Simulation summary

rhombohedral rubidium tribromoplumbate (R-3c) | PET-OMat-S (machine-learned potential) | volume of the conventional unit cell (hexagonal axes): 1221 Å³ | number of atoms in the cell: 30 | volume per atom: 40.70 Å³
monoclinic RbBiO2 (C2/c) | r2SCAN | unit-cell volume: 342.1 Å³ | number of formula units Z: 4
Nb2CGe MAX phase (P6_3/mmc) | r2SCAN | volume of the unit cell (Z = 2): 114.9 Å³ | volume per atom: 14.36 Å³
SrPd2Ag3 (Cmmm) | r2SCAN | cell volume: 243.4 Å³ | number of atoms in the cell: 12